Calculated properties

monoclinic BiGaZrO5 (space group C2/c), n-type carriers; HSE06+SOC; thermopower S with 1e+18 carriers/cm³ at 300 K: -604 uV/K; thermopower S with 1e+19 carriers/cm³ at 300 K: -407 uV/K; thermopower S with 1e+20 carriers/cm³ at 300 K: -218 uV/K; thermopower S with 1e+21 carriers/cm³ at 300 K: -73 uV/K
rhombohedral AgAuF6 (space group R-3), n-type carriers; r2SCAN+SOC (remark: The undoped crystal's own electrons and holes change the coefficient by 10 μV/K or more up to 10¹⁸ per cm³ at 600 K and up to 10¹⁹ at 900 K, and the second set's often at heavier doping and lower temperature too. Those values, of which some even have their sign reversed, hang on the gap, and on giving electrons and holes the same relaxation time. r2SCAN usually makes a gap too narrow. HSE06 gives these bands a gap of 1.39 eV); thermopower S with 1e+18 carriers/cm³ at 300 K: -680 uV/K; thermopower S with 1e+19 carriers/cm³ at 300 K: -481 uV/K; thermopower S with 1e+20 carriers/cm³ at 300 K: -285 uV/K; thermopower S with 1e+21 carriers/cm³ at 300 K: -108 uV/K
Na2Mg(SO3)2·2H2O (space group P-1), holes; r2SCAN+SOC (remark: The holes are so heavy that they may hop rather than move in bands, which the calculation assumes); thermopower S with 1e+18 carriers/cm³ at 300 K: 799 uV/K; thermopower S with 1e+19 carriers/cm³ at 300 K: 601 uV/K; thermopower S with 1e+20 carriers/cm³ at 300 K: 402 uV/K; thermopower S with 1e+21 carriers/cm³ at 300 K: 198 uV/K
GeF3 (space group Fm-3m), holes; HSE06+SOC; thermopower S with 1e+18 carriers/cm³ at 300 K: 709 uV/K; thermopower S with 1e+19 carriers/cm³ at 300 K: 510 uV/K; thermopower S with 1e+20 carriers/cm³ at 300 K: 312 uV/K; thermopower S with 1e+21 carriers/cm³ at 300 K: 116 uV/K
K2Cd(N3)4 (space group C2/m), electrons; r2SCAN+SOC; thermopower S with 1e+18 carriers/cm³ at 300 K: -708 uV/K; thermopower S with 1e+19 carriers/cm³ at 300 K: -509 uV/K; thermopower S with 1e+20 carriers/cm³ at 300 K: -311 uV/K; thermopower S with 1e+21 carriers/cm³ at 300 K: -109 uV/K
cubic ZrRu3C (space group Pm-3m), n-type carriers; HSE06+SOC; thermopower S with 1e+18 carriers/cm³ at 300 K: 0 uV/K; thermopower S with 1e+19 carriers/cm³ at 300 K: 0 uV/K; thermopower S with 1e+20 carriers/cm³ at 300 K: 0 uV/K; thermopower S with 1e+21 carriers/cm³ at 300 K: -1 uV/K
hexagonal Rb2TiSi3O9 (space group P6_3/m), n-type carriers; HSE06+SOC; thermopower S with 1e+18 carriers/cm³ at 300 K: -809 uV/K; thermopower S with 1e+19 carriers/cm³ at 300 K: -610 uV/K; thermopower S with 1e+20 carriers/cm³ at 300 K: -412 uV/K; thermopower S with 1e+21 carriers/cm³ at 300 K: -217 uV/K
beta-CdC2O4, n-type carriers; r2SCAN+SOC; thermopower S with 1e+18 carriers/cm³ at 300 K: -745 uV/K; thermopower S with 1e+19 carriers/cm³ at 300 K: -546 uV/K; thermopower S with 1e+20 carriers/cm³ at 300 K: -350 uV/K; thermopower S with 1e+21 carriers/cm³ at 300 K: -164 uV/K
monoclinic Cu2HfS3 (space group P2_1/m), n-type carriers; r2SCAN+SOC (remark: The undoped crystal's own electrons and holes change the coefficient by 10 μV/K or more up to 10¹⁸ per cm³ at 600 K and up to 10¹⁹ at 900 K, and the second set's often at heavier doping and lower temperature too. Those values hang on the gap, and on giving electrons and holes the same relaxation time. r2SCAN usually makes a gap too narrow); thermopower S with 1e+18 carriers/cm³ at 300 K: -613 uV/K; thermopower S with 1e+19 carriers/cm³ at 300 K: -415 uV/K; thermopower S with 1e+20 carriers/cm³ at 300 K: -223 uV/K; thermopower S with 1e+21 carriers/cm³ at 300 K: -39 uV/K
monoclinic ScNbO4 (space group C2/m), p-type conduction; r2SCAN+SOC (remark: The holes are so heavy that they may hop rather than move in bands, which the calculation assumes); thermopower S with 1e+18 carriers/cm³ at 300 K: 823 uV/K; thermopower S with 1e+19 carriers/cm³ at 300 K: 625 uV/K; thermopower S with 1e+20 carriers/cm³ at 300 K: 426 uV/K; thermopower S with 1e+21 carriers/cm³ at 300 K: 227 uV/K
orthorhombic LaMg2NbN4 (space group Pmn2_1), p-type conduction; r2SCAN+SOC; thermopower S with 1e+18 carriers/cm³ at 300 K: 644 uV/K; thermopower S with 1e+19 carriers/cm³ at 300 K: 446 uV/K; thermopower S with 1e+20 carriers/cm³ at 300 K: 253 uV/K; thermopower S with 1e+21 carriers/cm³ at 300 K: 95 uV/K
In2GeS4 (space group C2/m), electrons; r2SCAN+SOC (remark: The undoped crystal's own electrons and holes change the coefficient by 10 μV/K or more up to 10¹⁹ per cm³ at 900 K, and the second set's often at heavier doping and lower temperature too. Those values hang on the gap, and on giving electrons and holes the same relaxation time. r2SCAN usually makes a gap too narrow. HSE06 gives these bands a gap of 1.15 eV); thermopower S with 1e+18 carriers/cm³ at 300 K: -435 uV/K; thermopower S with 1e+19 carriers/cm³ at 300 K: -247 uV/K; thermopower S with 1e+20 carriers/cm³ at 300 K: -113 uV/K; thermopower S with 1e+21 carriers/cm³ at 300 K: -31 uV/K
Sn2WO5 (space group P21/c), electrons; r2SCAN+SOC; thermopower S with 1e+18 carriers/cm³ at 300 K: -602 uV/K; thermopower S with 1e+19 carriers/cm³ at 300 K: -404 uV/K; thermopower S with 1e+20 carriers/cm³ at 300 K: -209 uV/K; thermopower S with 1e+21 carriers/cm³ at 300 K: -44 uV/K
Ag3Rh(PO4)2 (space group C2/m), holes; r2SCAN+SOC; thermopower S with 1e+18 carriers/cm³ at 300 K: 666 uV/K; thermopower S with 1e+19 carriers/cm³ at 300 K: 468 uV/K; thermopower S with 1e+20 carriers/cm³ at 300 K: 272 uV/K; thermopower S with 1e+21 carriers/cm³ at 300 K: 109 uV/K
rhombohedral Cu3NbSe3S (space group R3m), p-type conduction; r2SCAN+SOC; thermopower S with 1e+18 carriers/cm³ at 300 K: 522 uV/K; thermopower S with 1e+19 carriers/cm³ at 300 K: 332 uV/K; thermopower S with 1e+20 carriers/cm³ at 300 K: 181 uV/K; thermopower S with 1e+21 carriers/cm³ at 300 K: 68 uV/K
Ga4SnS7 (space group Pc), electrons; HSE06+SOC; thermopower S with 1e+18 carriers/cm³ at 300 K: -426 uV/K; thermopower S with 1e+19 carriers/cm³ at 300 K: -234 uV/K; thermopower S with 1e+20 carriers/cm³ at 300 K: -84 uV/K; thermopower S with 1e+21 carriers/cm³ at 300 K: -35 uV/K